We ran r2SCAN with HSE06 band edges on interstitial H in Ca6SnO8 (space group Fm-3m) and found that its trap level Et − Ev (1+/1-) is 3.94 eV and its trap depth Ec − Et (1+/1-) is 0.97 eV. When an interstitial Ag atom (Ag_i) in a-O60Sr20Ti20 (average over sites) is calculated with HSE06 (remark: this method failed its lab check; a learned potential made the glass), the acceptor ionization energy (0/1-) is 3.94 eV, the trap depth Ec − Et (0/1-) is 0.86 eV, the trap level Et − Ev (1+/1-) is 3.95 eV and the trap depth Ec − Et (1+/1-) is 0.86 eV. We ran DD-RSH-CAM on a missing F atom (V_F) in F1 La1 Se1 (space group P63/mmc) and found that its trap level Et − Ev (1+/0) is 2.94 eV and its donor ionization energy (1+/0) is 0.12 eV. We ran HSE06 on a Sn self-interstitial (Sn_i) in La2 S5 Sn1 (space group Pbam) (remark: further charges may be stable) and found that its trap level Et − Ev (4+/2+) is 0.05 eV, its trap depth Ec − Et (4+/2+) is 0.54 eV, its trap level Et − Ev (2+/1+) is 0.57 eV, its trap depth Ec − Et (2+/1+) is 0.02 eV, its trap level Et − Ev (1+/0) is 0.59 eV and its donor ionization energy (1+/0) is 0.00 eV. When interstitial P in In8As7P (space group F-43m) is calculated with HSE06, the trap level Et − Ev (1+/0) is 0.40 eV and the donor ionization energy (1+/0) is 0.13 eV. When Zr-site Al (Al_Zr) in Ca1 O8 V2 Zr1 (space group I-4m2) is calculated with HSE06, the acceptor ionization energy (0/1-) is 1.02 eV and the trap depth Ec − Et (0/1-) is 2.96 eV. When the complex formed by Hf-site Sr and Hf-site Ga (Sr_Hf–Ga_Hf) in Hf1 O4 Zr1 (space group Pc) (alloy in an ordered configuration) is calculated with r2SCAN (remark: the host may rearrange around Ga_Hf–Sr_Hf(-1)), the trap level Et − Ev (1-/3-) is 0.98 eV. When C on O's site in rock-salt BaO (space group Fm-3m) is calculated with DD-RSH-CAM (remark: further charges may be stable), the trap level Et − Ev (4+/0) is 3.10 eV, the trap depth Ec − Et (4+/0) is 1.48 eV, the acceptor ionization energy (0/1-) is 3.78 eV, the trap depth Ec − Et (0/1-) is 0.81 eV, the trap level Et − Ev (1-/2-) is 4.48 eV and the trap depth Ec − Et (1-/2-) is 0.10 eV.